DFT results

1. hexagonal Mg7 Sn1 [P-6m2, no. 187]: DFT (r2SCAN) cell volume (Z = 1) 180.4 Å³, volume per atom 22.55 Å³
2. tetragonal Ac1 As1 Ba2 O8 Zr3 [P4mm, no. 99]: DFT (r2SCAN) cell volume (15 atoms) 251.2 Å³
3. monoclinic Ac2 Ce1 Cs3 O6 [C2/m, no. 12]: r²SCAN+U cell volume (24 atoms) 530.4 Å³, volume per atom 22.10 Å³
4. orthorhombic Bi1 Br5 Ca4 [Cmmm, no. 65]: r²SCAN+rVV10 volume of the conventional unit cell (Z = 2) 657.6 Å³
5. monoclinic Li1 Ni1 O6 Sn2 [C2/c, no. 15]: PBE+U cell volume 510.0 Å³, number of atoms in the cell 40
6. monoclinic Cu2 Mg1 Se2 Si1 Te2 [C2, no. 5]: hybrid DFT (HSE06) cell volume (Z = 2) 400.3 Å³
7. FeNi4Pt4 [I4/mmm]: DFT (r2SCAN) unit cell volume (18 atoms) 233.6 Å³, volume per atom 12.98 Å³
8. hexagonal Ge1 Ir1 Ti1 [P-6m2, no. 187]: DFT (r2SCAN) cell volume V 44.91 Å³, number of formula units Z 1
9. monoclinic Ag2 Cs1 S1 Se3 V1 [C2, no. 5]: DFT (r2SCAN) conventional cell volume 911.4 Å³, number of formula units Z 4
10. rock-salt CaSe [Fm-3m]: revPBE cell volume V (Z = 4) 217.9 Å³
11. tetragonal Hf1 P2 [P4/nmm, no. 129]: OFR2 volume of the unit cell (6 atoms) 97.40 Å³, volume per atom 16.23 Å³
12. Ce7Ni3 [P63mc]: rev-vdW-DF2 unit cell volume 457.4 Å³, number of atoms in the cell 20